MgNpPd6 (P4/mmm, #123) was studied in DFT (r2SCAN), where its ⟨V_Bader⟩(Np) equals 17.3 Å^3, its ⟨V_Bader⟩(Mg) equals 5.6 Å^3 and its ⟨V_Bader⟩(Pd) equals 18.0 Å^3.
Within DFT (r2SCAN), D019 AlNi3 is found to have a ⟨V_Bader⟩(Ni) of 13.0 Å^3 and a ⟨V_Bader⟩(Al) of 5.1 Å^3.
GaO6Sc3 (R-3, #148) was studied in DFT (r2SCAN), where its ⟨V_Bader⟩(Sc) equals 8.6 Å^3, its ⟨V_Bader⟩(Ga) equals 6.9 Å^3 and its ⟨V_Bader⟩(O) equals 13.5 Å^3.
Within DFT (r2SCAN), Au3In5Mg (C2/c, #15) is found to have a ⟨V_Bader⟩(Mg) of 7.1 Å^3, a ⟨V_Bader⟩(Au) of 29.3 Å^3 and a ⟨V_Bader⟩(In) of 22.6 Å^3.